Simulation summary

AcAl2Si2 (P-3m1) by r2SCAN => net magnetic moment 0.00 μB per formula unit
Hf₃Os₂Tl (P4/mmm) by r2SCAN => net magnetic moment 0.00 μB per formula unit
AlGe₂Se (P3̄m1) by r²SCAN+rVV10 => net magnetic moment 0.00 μB per formula unit
CoBe2 (Fd-3m) by PBE => net magnetic moment 0.00 μB per formula unit
Ba₂Ge₃SiO₁₀ (C2/m) by HSE06 => net magnetic moment 0.00 μB per formula unit
SrCu4O3 (I41/amd) by r2SCAN => net magnetic moment 0.00 μB per formula unit
CuSbTeO₆ (P3̄1c) by r²SCAN+U => net magnetic moment 0.00 μB per formula unit
Pr₂Zn₇Al (P4̄m2) by r2SCAN (remark: 4f moments left out) => net magnetic moment 0.00 μB per formula unit